Computed values

alpha-Bi2O3 [P21/c]; r2SCAN+rVV10; magnetic moment per formula unit: 0.00 μB
rhombohedral Bi17Se4 [R-3m, no. 166]; r2SCAN+D4; magnetic moment per formula unit: 0.00 μB
tetragonal ZnCaAsF [P4/nmm, no. 129]; r2SCAN+rVV10; magnetic moment per formula unit: 0.00 μB
rhombohedral Ti4C3O [R-3m, no. 166]; r2SCAN; magnetic moment per formula unit: 0.00 μB